Computed values

[r2SCAN+rVV10] SnAuY [P6₃mc]: total magnetic moment per atom = 0.0 μB per atom